compound	space group	method	result
GaSc5N6	P-6m2, #187	DFT (r2SCAN)	volume of the conventional unit cell (12 atoms) 157.3 Å³
ordered VW0.5Mo0.5	Fm-3m, #225	PET-MAD-S 1.6 (machine-learned potential)	volume of the conventional unit cell 233.0 Å³; number of atoms in the cell 16; volume per atom 14.56 Å³
ordered RuSi0.5Ge0.5	P-3m1, #164	PET-OMAD-S (machine-learned potential)	volume of the conventional unit cell (12 atoms) 154.7 Å³
Cs2Sn2Br2Cl3I	Amm2, #38	SevenNet-l3i5 (machine-learned potential)	volume of the conventional unit cell 799.9 Å³; number of formula units Z 2
Ni2RhPtSi2	P-62m, #189	DFT (r2SCAN)	volume of the conventional unit cell 221.4 Å³; number of formula units Z 3
K3BiCl6	Fm-3m, #225	DFT-PBEsol	volume of the conventional unit cell (Z = 4) 1394 Å³
Zr3VP4	P3m1, #156	DFT-PBEsol	volume of the conventional unit cell (Z = 1) 135.1 Å³; volume per atom 16.89 Å³
Ag3InAl2Se6	I2_12_12_1, #24	DFT-PBEsol	volume of the conventional unit cell (48 atoms) 1206 Å³